We ran GGA-PBEsol on Ti5Ge (space group Cmmm) and found that its unit cell volume is 191.1 Å³ and its number of atoms in the cell is 12.
When rocksalt KBr (space group Fm-3m, cubic) is calculated with PET-OMAD-S (machine-learned potential), the unit cell volume (Z = 4) is 280.9 Å³.
We ran MACE-MPA-0 (machine-learned potential) on In4PSb3 (space group Pmm2) and found that its unit cell volume (8 atoms) is 267.5 Å³.
When tetragonal SiGa (space group I-4m2, tetragonal) is calculated with r2SCAN meta-GGA, the unit cell volume is 67.25 Å³, the number of formula units Z is 2 and the volume per atom is 16.81 Å³.
When monoclinic Na4AgAuP2 (space group C2/m, monoclinic) is calculated with HSEsol, the unit cell volume is 337.3 Å³ and the number of atoms in the cell is 16.
When orthorhombic Y2Zn2Se5 (space group Pmn2_1, orthorhombic) is calculated with r²SCAN+rVV10, the unit cell volume is 1861 Å³ and the number of formula units Z is 8.
We ran r2SCAN meta-GGA on monoclinic CdScF5 (space group C2/c, monoclinic) and found that its unit cell volume is 422.5 Å³ and its number of atoms in the cell is 28.
When Sr2ScO3H (space group I4mm) is calculated with GGA-PBEsol, the unit cell volume (14 atoms) is 205.7 Å³.
We ran GGA-PBE on Sc2HfSiO7 (space group Cm) and found that its unit cell volume is 293.9 Å³, its number of atoms in the cell is 22 and its volume per atom is 13.36 Å³.
We ran r2SCAN meta-GGA on orthorhombic Sn3GeO8 (space group Cmmm, orthorhombic) and found that its unit cell volume is 272.6 Å³ and its number of formula units Z is 2.
When monoclinic K2AcBiSe4 (space group P2/m, monoclinic) is calculated with PET-MAD-S 1.6 (machine-learned potential), the unit cell volume is 260.2 Å³, the number of atoms in the cell is 8 and the volume per atom is 32.53 Å³.
When rock-salt RbBr (space group Fm-3m) is calculated with SevenNet-0 (machine-learned potential), the unit cell volume (Z = 4) is 343.1 Å³.
When cubic Ca2IrH6 (space group Fm-3m, cubic) is calculated with r2SCAN meta-GGA, the unit cell volume (36 atoms) is 378.0 Å³.
We ran r²SCAN+rVV10 on orthorhombic RbPrHgTe3 (space group Cmcm, orthorhombic) and found that its unit cell volume (Z = 4) is 873.6 Å³ and its volume per atom is 36.40 Å³.
We ran EAM (force field) on tetragonal Au5Al (space group P4/mmm, tetragonal) and found that its unit cell volume is 104.0 Å³, its number of atoms in the cell is 6 and its volume per atom is 17.33 Å³.
We ran GGA-PBEsol on trigonal YAgZnP2 (space group P3m1, trigonal) and found that its unit cell volume (5 atoms) is 93.32 Å³.
We ran MACE-MPA-0 (machine-learned potential) on orthorhombic Sc2AuAlGe2 (space group Pmm2, orthorhombic) and found that its unit cell volume (6 atoms) is 111.1 Å³.
When tetragonal BaSrPb (space group P4/nmm, tetragonal) is calculated with HISS, the unit cell volume is 262.6 Å³ and the number of atoms in the cell is 6.
When orthorhombic Ta3Au2B4 (space group Immm, orthorhombic) is calculated with r2SCAN meta-GGA, the unit cell volume (Z = 2) is 215.8 Å³ and the volume per atom is 11.99 Å³.
We ran BEEF-vdW on rhombohedral MoPd4 (space group R-3m, rhombohedral) and found that its unit cell volume (hexagonal axes, 15 atoms) is 235.1 Å³.
We ran r2SCAN meta-GGA on cubic Sc12Co6Pb (space group Im-3, cubic) and found that its unit cell volume (38 atoms) is 728.5 Å³.
We ran r2SCAN meta-GGA on trigonal Ca2SnSe3 (space group P-3m1, trigonal) and found that its unit cell volume (Z = 1) is 161.4 Å³ and its volume per atom is 26.91 Å³.
We ran PET-OMat-S (machine-learned potential) on Ce2S2Te (space group P-3m1) and found that its unit cell volume is 148.2 Å³, its number of formula units Z is 1 and its volume per atom is 29.65 Å³.
When Sr4MgZnSb4 (space group Cm) is calculated with PET-MAD-S 1.6+D3(BJ) (machine-learned potential), the unit cell volume is 645.3 Å³, the number of atoms in the cell is 20 and the volume per atom is 32.27 Å³.
We ran r²SCAN+rVV10 on SrEu7Er8Te16 (space group R-3m) and found that its unit cell volume (hexagonal axes) is 2942 Å³, its number of atoms in the cell is 96 and its volume per atom is 30.65 Å³.
We ran r2SCAN meta-GGA on rhombohedral Cs2ZrMo3O12 (space group R32, rhombohedral) and found that its unit cell volume (hexagonal axes) is 873.7 Å³ and its number of formula units Z is 3.
We ran vdW-DF3-opt2 on V2C (space group Pbcn) and found that its unit cell volume (12 atoms) is 129.1 Å³.
When tetragonal Ag2CdO4 (space group I4_1/a, tetragonal) is calculated with r²SCAN+U, the unit cell volume is 346.1 Å³ and the number of atoms in the cell is 28.
When Pb2SSe (space group P4/mmm) is calculated with GGA-PBEsol, the unit cell volume (4 atoms) is 108.4 Å³.
When diamond cubic Si (space group Fd-3m, cubic) is calculated with r2SCAN meta-GGA, the unit cell volume is 161.4 Å³, the number of atoms in the cell is 8 and the volume per atom is 20.17 Å³.
We ran r2SCAN meta-GGA on CsLiCd3O4 (space group P21/m) and found that its unit cell volume is 290.5 Å³ and its number of atoms in the cell is 18.
When tetragonal GaYN2 (space group P4/mmm, tetragonal) is calculated with PET-MAD-S 1.6 (machine-learned potential), the unit cell volume is 50.21 Å³ and the number of atoms in the cell is 4.